Calculated properties

Compound  Space group  Theory  Result
YIrGa4  Pmma, No. 51  r2SCAN  energy above hull 97 meV/atom; cohesive energy 4.38 eV/atom; states at Fermi level 0.28 per eV per atom; unenhanced Sommerfeld coefficient 4.02 mJ/(mol K²); density 8.67 g/cm³; formation energy with spin-orbit coupling -0.610 eV/atom
V5Mo4Ru  P4/mmm, No. 123  r2SCAN  energy above hull 22 meV/atom; cohesive energy 5.41 eV/atom; states at Fermi level 0.55 per eV per atom; unenhanced Sommerfeld coefficient 13.0 mJ/(mol K²); density 8.71 g/cm³
Sr2PdZn2  Amm2, No. 38  r2SCAN  energy above hull 50 meV/atom; cohesive energy 2.51 eV/atom; states at Fermi level 0.51 per eV per atom; unenhanced Sommerfeld coefficient 6.00 mJ/(mol K²); density 5.29 g/cm³
TiNi4P2  P42/mnm, No. 136  r2SCAN  energy above hull 15 meV/atom; cohesive energy 5.02 eV/atom; states at Fermi level 0.73 per eV per atom; unenhanced Sommerfeld coefficient 12.04 mJ/(mol K²); density 7.09 g/cm³
Cm3AsS2  Immm, No. 71  r2SCAN  energy above hull 0.0 meV/atom; cohesive energy 5.34 eV/atom; states at Fermi level 0.44 per eV per atom; unenhanced Sommerfeld coefficient 1.25 ×10⁻⁴ k_B/K per atom; density 10.3 g/cm³; net moment 0.00 μB per formula unit
TaNb2Mn8Al  P3m1, No. 156  r2SCAN  energy above hull 31 meV/atom; cohesive energy 4.27 eV/atom; states at Fermi level 0.67 per eV per atom; unenhanced Sommerfeld coefficient 19.0 mJ/(mol K²); density 8.16 g/cm³; formation energy with spin-orbit coupling -0.087 eV/atom
CuAu6Zn  P4/mmm  r2SCAN  energy above hull 18 meV/atom; cohesive energy 3.31 eV/atom; states at Fermi level 0.29 per eV per atom; unenhanced Sommerfeld coefficient 5.44 mJ/(mol K²); density 16.61 g/cm³; formation energy with spin-orbit coupling -0.084 eV/atom
Co4As3S5  R3, No. 146  r2SCAN  energy above hull 40 meV/atom; cohesive energy 3.96 eV/atom; states at Fermi level 0.28 per eV per atom; unenhanced Sommerfeld coefficient 7.9 mJ/(mol K²); density 6.03 g/cm³
CsFe2P6O18  C2/m, No. 12  r2SCAN+U  energy above hull 0.0 meV/atom; states at Fermi level 0.41 per eV per atom; unenhanced Sommerfeld coefficient 26.5 mJ/(mol K²); density 3.03 g/cm³
Ra3U2N6  I4/mmm, No. 139  r2SCAN  energy above hull 33 meV/atom; cohesive energy 5.12 eV/atom; states at Fermi level 0.20 per eV per atom; unenhanced Sommerfeld coefficient 5.1 mJ/(mol K²); density 9.35 g/cm³; formation energy with spin-orbit coupling -1.153 eV/atom
PdCu3Au7  P3m1  r2SCAN  energy above hull 78 meV/atom; cohesive energy 3.60 eV/atom; states at Fermi level 0.31 per eV per atom; unenhanced Sommerfeld coefficient 8.0 mJ/(mol K²); density 15.2 g/cm³; formation energy with spin-orbit coupling 0.004 eV/atom
Y3Pd2Al  P4/mmm, No. 123  r2SCAN  energy above hull 42 meV/atom; cohesive energy 4.76 eV/atom; states at Fermi level 0.58 per eV per atom; unenhanced Sommerfeld coefficient 8.22 mJ/(mol K²); density 6.31 g/cm³
LiThRhGe2  I-4m2  r2SCAN  energy above hull 0.0 meV/atom; cohesive energy 4.93 eV/atom; states at Fermi level 0.59 per eV per atom; unenhanced Sommerfeld coefficient 7.00 mJ/(mol K²); density 8.86 g/cm³; formation energy with spin-orbit coupling -0.787 eV/atom
Nd3AlC  Pm-3m  r2SCAN  energy above hull 9 meV/atom; states at Fermi level 0.35 per eV per atom; unenhanced Sommerfeld coefficient 4.10 mJ/(mol K²); density 5.90 g/cm³
ZrPt2Zn2  P21/m, No. 11  r2SCAN  energy above hull 26 meV/atom; cohesive energy 4.79 eV/atom; states at Fermi level 0.33 per eV per atom; unenhanced Sommerfeld coefficient 3.95 mJ/(mol K²); density 12.83 g/cm³; formation energy with spin-orbit coupling -0.777 eV/atom
Ca2Zn4Ga3Si  P-4m2, No. 115  r2SCAN  energy above hull 47 meV/atom; cohesive energy 2.68 eV/atom; states at Fermi level 0.33 per eV per atom; unenhanced Sommerfeld coefficient 7.7 mJ/(mol K²); density 5.19 g/cm³
BaAu2Sn  R-3m, No. 166  r2SCAN  energy above hull 94 meV/atom; cohesive energy 3.65 eV/atom; states at Fermi level 0.35 per eV per atom; unenhanced Sommerfeld coefficient 3.32 mJ/(mol K²); density 9.66 g/cm³; formation energy with spin-orbit coupling -0.604 eV/atom
Ba3Pt2ScO9  P-3m1  r2SCAN  energy above hull 57 meV/atom; cohesive energy 5.34 eV/atom; states at Fermi level 0.56 per eV per atom; unenhanced Sommerfeld coefficient 20.0 mJ/(mol K²); density 8.14 g/cm³; formation energy with spin-orbit coupling -2.226 eV/atom
NbNi3P2  Pm  r2SCAN  energy above hull 39 meV/atom; cohesive energy 5.21 eV/atom; states at Fermi level 0.34 per eV per atom; unenhanced Sommerfeld coefficient 4.80 mJ/(mol K²); density 7.60 g/cm³
Pd6Zn2As  P42/mnm, No. 136  r2SCAN  energy above hull 67 meV/atom; cohesive energy 3.78 eV/atom; states at Fermi level 0.38 per eV per atom; unenhanced Sommerfeld coefficient 8.01 mJ/(mol K²); density 10.67 g/cm³
BaPt2Ge2  C2/c, No. 15  r2SCAN  energy above hull 0.0 meV/atom; cohesive energy 5.08 eV/atom; states at Fermi level 0.33 per eV per atom; unenhanced Sommerfeld coefficient 3.90 mJ/(mol K²); density 9.60 g/cm³; formation energy with spin-orbit coupling -0.830 eV/atom
MgPd6Ga  Cmmm, No. 65  r2SCAN  energy above hull 29 meV/atom; cohesive energy 4.11 eV/atom; states at Fermi level 0.56 per eV per atom; unenhanced Sommerfeld coefficient 10.64 mJ/(mol K²); density 10.16 g/cm³
Y2AuAl3  Cm  r2SCAN  energy above hull 32 meV/atom; cohesive energy 4.44 eV/atom; states at Fermi level 0.47 per eV per atom; unenhanced Sommerfeld coefficient 6.60 mJ/(mol K²); density 6.00 g/cm³; formation energy with spin-orbit coupling -0.716 eV/atom
Y2Pd2Si3  Cmcm, No. 63  r2SCAN  energy above hull 30 meV/atom; cohesive energy 5.31 eV/atom; states at Fermi level 0.42 per eV per atom; unenhanced Sommerfeld coefficient 7.00 mJ/(mol K²); density 6.25 g/cm³
ScTi5  C2/c, No. 15  r2SCAN  energy above hull 67 meV/atom; cohesive energy 4.51 eV/atom; states at Fermi level 0.78 per eV per atom; unenhanced Sommerfeld coefficient 11.04 mJ/(mol K²); density 4.36 g/cm³
La8Rh5Ag  I-4, No. 82  r2SCAN  energy above hull 4 meV/atom; cohesive energy 5.05 eV/atom; states at Fermi level 0.28 per eV per atom; unenhanced Sommerfeld coefficient 9.2 mJ/(mol K²); density 7.69 g/cm³
La2Rh4Ga3Ge  P-4m2, No. 115  r2SCAN  energy above hull 37 meV/atom; cohesive energy 5.09 eV/atom; states at Fermi level 0.54 per eV per atom; unenhanced Sommerfeld coefficient 12.8 mJ/(mol K²); density 8.58 g/cm³
LaMgIrZn2  Imm2  r2SCAN  energy above hull 54 meV/atom; cohesive energy 3.60 eV/atom; states at Fermi level 0.43 per eV per atom; unenhanced Sommerfeld coefficient 5.05 mJ/(mol K²); density 8.01 g/cm³; formation energy with spin-orbit coupling -0.442 eV/atom
Mg5PdAg2  Pbam  r2SCAN  energy above hull 26 meV/atom; cohesive energy 2.59 eV/atom; states at Fermi level 0.32 per eV per atom; unenhanced Sommerfeld coefficient 5.92 mJ/(mol K²); density 5.02 g/cm³
TlCuPaSe4  P21/m, No. 11  r2SCAN+rVV10  energy above hull 0.0 meV/atom; cohesive energy 4.41 eV/atom; states at Fermi level 0.13 per eV per atom; unenhanced Sommerfeld coefficient 2.10 mJ/(mol K²); density 7.83 g/cm³; formation energy with spin-orbit coupling -0.944 eV/atom
CoTa4Te4  Pbam  r2SCAN+rVV10  energy above hull 0.0 meV/atom; cohesive energy 5.78 eV/atom; states at Fermi level 0.39 per eV per atom; unenhanced Sommerfeld coefficient 8.19 mJ/(mol K²); density 9.23 g/cm³; formation energy with spin-orbit coupling -0.410 eV/atom
Ta3Ru4Zn  Pmmm, No. 47  r2SCAN  energy above hull 34 meV/atom; cohesive energy 6.75 eV/atom; states at Fermi level 0.36 per eV per atom; unenhanced Sommerfeld coefficient 6.80 mJ/(mol K²); density 13.89 g/cm³; formation energy with spin-orbit coupling -0.438 eV/atom